Calculated properties

compound & symmetry & case & theory & result \\
\hline
TiAlCu2 & P4mm & - & PBEsol & (ρλ)_avg over directions 10.07 10⁻¹⁶ Ω m²; basal-plane resistivity scaling figure of merit (ρ0λ) 10.84 10⁻¹⁶ Ω m²; ρλ along the c-axis 8.833 10⁻¹⁶ Ω m²; VRH Poisson's ratio 0.352; isotropic aggregate VP 5.660 km s⁻¹; polycrystalline transverse sound velocity 2.702 km s⁻¹ \\
ZrNbSi (zirconium niobium silicide) & P3m1 & - & r2SCAN & (ρλ)_avg over directions 12.71 10⁻¹⁶ Ω m²; basal-plane resistivity scaling figure of merit (ρ0λ) 10.41 10⁻¹⁶ Ω m²; ρλ along the c-axis 22.74 10⁻¹⁶ Ω m²; VRH Poisson's ratio 0.346; isotropic aggregate VP 5.442 km s⁻¹; polycrystalline transverse sound velocity 2.639 km s⁻¹ \\
NiAl & P-6m2 & on the lattice of TiAl & r2SCAN & (ρλ)_avg over directions 11.76 10⁻¹⁶ Ω m²; basal-plane resistivity scaling figure of merit (ρ0λ) 14.34 10⁻¹⁶ Ω m²; ρλ along the c-axis 8.639 10⁻¹⁶ Ω m² \\
WNbCSi & P3m1 & - & PBEsol & (ρλ)_avg over directions 11.89 10⁻¹⁶ Ω m²; basal-plane resistivity scaling figure of merit (ρ0λ) 12.40 10⁻¹⁶ Ω m²; ρλ along the c-axis 11.00 10⁻¹⁶ Ω m²; VRH Poisson's ratio 0.329; isotropic aggregate VP 6.155 km s⁻¹; polycrystalline transverse sound velocity 3.107 km s⁻¹ \\
HfRuN & P3m1 & - & r2SCAN & (ρλ)_avg over directions 10.07 10⁻¹⁶ Ω m²; basal-plane resistivity scaling figure of merit (ρ0λ) 13.92 10⁻¹⁶ Ω m²; ρλ along the c-axis 6.487 10⁻¹⁶ Ω m²; VRH Poisson's ratio 0.372; isotropic aggregate VP 4.947 km s⁻¹; polycrystalline transverse sound velocity 2.235 km s⁻¹ \\
NiAs & P63/mmc & on the lattice of NiSb & PBEsol & (ρλ)_avg over directions 8.022 10⁻¹⁶ Ω m²; basal-plane resistivity scaling figure of merit (ρ0λ) 7.415 10⁻¹⁶ Ω m²; ρλ along the c-axis 9.596 10⁻¹⁶ Ω m² \\